Computed values

According to DFT-r2SCAN, Ca₂RhZn₆ in P-3m1 has a calculated bandgap of 0.00 eV.